First-principles data

Rb2WCl6 (space group C2/m) / r2SCAN+U+rVV10 and HSE06 / maximum polar-mode LO frequency ω_LO: 335 1/cm
Ag2CdGeTe4 (space group I-4) / r2SCAN and r2SCAN+rVV10 / maximum polar-mode LO frequency ω_LO: 221 1/cm
SrAgBiS3 (space group P21/m) / r2SCAN and r2SCAN+rVV10 / maximum polar-mode LO frequency ω_LO: 274 1/cm
Lu2Ti2O7 (space group C2/m) / r²SCAN / maximum polar-mode LO frequency ω_LO: 947 1/cm
α-FeP4 / r²SCAN / maximum polar-mode LO frequency ω_LO: 521 1/cm
Ca2ZnWO6 (space group C2/m) / r²SCAN / maximum polar-mode LO frequency ω_LO: 777 1/cm
In2AlN3 (space group Cmc21) / r²SCAN / maximum polar-mode LO frequency ω_LO: 753 1/cm
β-PbO / r2SCAN and r2SCAN+rVV10 / maximum polar-mode LO frequency ω_LO: 534 1/cm
PdSO4 (space group C2/c) / r²SCAN / maximum polar-mode LO frequency ω_LO: 1154 1/cm
α-Hg3S2Cl2 (space group I213) / r2SCAN and r2SCAN+rVV10 / maximum polar-mode LO frequency ω_LO: 321 1/cm
Ag2Sc2HfS6 (space group P-31m) / r²SCAN / maximum polar-mode LO frequency ω_LO: 365 1/cm
CaCoAs2O7 (space group P21/c) / r2SCAN+U and HSE06 / maximum polar-mode LO frequency ω_LO: 949 1/cm
BaZn2(BO3)2 (space group P212121) / r²SCAN / maximum polar-mode LO frequency ω_LO: 1410 1/cm
Ni2TiO4 (space group Fd-3m) / PBEsol+U / maximum polar-mode LO frequency ω_LO: 778 1/cm
Cu2ZnSnSeS3 (space group P1) / r²SCAN / maximum polar-mode LO frequency ω_LO: 347 1/cm
Au2O3 (space group Fdd2) / r²SCAN / maximum polar-mode LO frequency ω_LO: 657 1/cm